DFT results

When CaMn2Co5 (Cmcm, no. 63) is calculated with r2SCAN meta-GGA (remark: the magnetic order is undecided), the largest atomic moment is 3.44 μB, the magnetisation is 1.51 T, the size of the spin polarisation at Fermi level is 34 % and the lead of parallel spins over the best other order is 0.0 meV per magnetic atom.
We ran r2SCAN+U on Li3Co2CrO6 (P-3m1) and found that its largest atomic moment is 2.38 μB, its magnetisation is 0.00 T and its lead of parallel spins over the best other order is -87 meV per magnetic atom.
When LiNiTi(PO4)2 (P21/m, no. 11) is calculated with r2SCAN+U, the largest atomic moment is 1.70 μB, the magnetisation is 0.00 T and the lead of parallel spins over the best other order is -18.6 meV per magnetic atom.
We ran r2SCAN+rVV10 on CuPI5 (P-1, no. 2) (remark: the magnetic order is undecided) and found that its largest atomic moment is 0.19 μB, its magnetisation is 0.00 T, its size of the spin polarisation at Fermi level is 0.00 % and its lead of parallel spins over the best other order is -1 meV per magnetic atom.
When ScCo2Ga3 (Cmcm, no. 63) is calculated with r2SCAN meta-GGA, the largest atomic moment is 0.67 μB, the magnetisation is 0.00 T, the size of the spin polarisation at Fermi level is 0.00 % and the lead of parallel spins over the best other order is -5 meV per magnetic atom.
When BaAg2MnO6 (P-1, no. 2) is calculated with r2SCAN meta-GGA, the largest atomic moment is 2.45 μB, the magnetisation is 0.00 T and the lead of parallel spins over the best other order is -9 meV per magnetic atom.
When Mg7Be15In2Te24 (P1, no. 1) is calculated with HSEsol, the largest atomic moment is 0.21 μB and the magnetisation is 0.02 T.
When FeTaO4 (I41md) is calculated with r2SCAN+U, the largest atomic moment is 4.00 μB, the magnetisation is 0.00 T and the lead of parallel spins over the best other order is -86 meV per magnetic atom. As measured, FeTaO4 (P42/mnm) has an ordered moment of 2.96 μB (for Fe, 77 K).
We ran r2SCAN+U on MnRhZrO5 (P21/c) and found that its largest atomic moment is 3.34 μB and its lead of parallel spins over the best other order is -19 meV per magnetic atom.
We ran HSE06 hybrid DFT on CrVMoO7 (P-1, no. 2) and found that its largest atomic moment is 2.39 μB, its magnetisation is 0.00 T and its lead of parallel spins over the best other order is -5 meV per magnetic atom.
We ran r2SCAN meta-GGA on orthorhombic erbium nickelate (remark: 4f moments left out) and found that its largest atomic moment is 1.32 μB, its magnetisation is 0.23 T and its lead of parallel spins over the best other order is 12 meV per magnetic atom.
We ran r2SCAN meta-GGA on Fe2CoPd (Fm-3m, no. 225) and found that its largest atomic moment is 3.25 μB, its magnetisation is 1.96 T, its size of the spin polarisation at Fermi level is 79 % and its lead of parallel spins over the best other order is 145 meV per magnetic atom.